First-principles data

compound; symmetry; functional; magnetic moment per formula unit [μB]
cubic Co3CdN; Pm-3m; M06-SX; 3.97